DFT results

r²SCAN run on Ce2VCdAs2O2 (P-4m2) finished: 4d-projected electron count per Cd site in the occupied bands = 9.9, centre of gravity of the occupied Cd 4d states with respect to the Fermi energy = -9.70 eV, 4s-projected electron count per As site in the occupied bands = 1.7, centre of gravity of the occupied As 4s states with respect to the Fermi energy = -11.45 eV, 4p-projected electron count per As site in the occupied bands = 4.1, centre of gravity of the occupied As 4p states with respect to the Fermi energy = -3.19 eV
rMS-RPBEl run on C2NbTa2W (P3m1, #156), neutral antisite niobium on the tungsten sublattice, 24-atom supercell, elemental reference states (remark: doubtful: it includes the strain energy of another functional's geometry) finished: ΔE_f = -0.87 eV
r²SCAN run on copper selenate (Pnma, #62) finished: shear modulus μ = 29.7 GPa, Young's modulus = 76.8 GPa, transverse contraction ratio = 0.29, ρ = 4.61 g/cc, bulk modulus (K) = 57.7 GPa, universal elastic anisotropy (A_U) = 0.42
r2SCAN+D3(BJ) run on K4ZnBiSb (R3m) (remark: doubtful) finished: directional harmonic mean hole mass ⟨1/m_h*⟩⁻¹ = 1.594 m_e
a dielectric-dependent hybrid + SOC run on LaAl0.5In0.5O3/Ba0.5Pb0.5Sn0.25Ti0.75O3 on SrTiO3(001) (remark: this method failed a lab check: barrier for electrons) finished: barrier height for electrons going from LaAl0.5In0.5O3 to Ba0.5Pb0.5Sn0.25Ti0.75O3 = -2.709 eV
r²SCAN run on N3ScW (P21/m, #11) finished: heat of formation = -1.15 eV/atom
r²SCAN run on SrNiPdBi2 (P21/m) finished: cell volume per atom = 23.9 Å³/atom
r²SCAN run on AgLaSi2 (Cmcm, #63) finished: heat of formation = -0.47 eV/atom